{"compound": "ZnIn2SnSb4", "space_group": "Pmm2, no. 25", "method": "DFT-HSE06", "remark": "doubtful: it includes the strain energy of another functional's geometry", "configurational energy (I-42m ordering taken as zero) [meV/atom]": 20.82}
{"compound": "In4PAsSb2", "space_group": "Ama2, no. 40", "method": "DFT-HSE06", "remark": "doubtful: it includes the strain energy of another functional's geometry", "configurational energy (I-42m ordering taken as zero) [meV/atom]": -0.618}